Simulation summary

Crystal	Theory	Remark	c_v (harmonic, 100 K) [kJ/(kg K)]	c_v (harmonic, 150 K) [kJ/(kg K)]	c_v (harmonic, 200 K) [kJ/(kg K)]	c_v (harmonic, 250 K) [kJ/(kg K)]	c_v (harmonic, 300 K) [kJ/(kg K)]	c_v (harmonic, 400 K) [kJ/(kg K)]
cobalt-zirconium-iron-nickel glass (62 at.% Co, 17 at.% Zr, 14 at.% Fe and 7 at.% Ni)	r²SCAN	a learned potential made the glass	0.231	0.301	0.335	0.353	0.364	0.375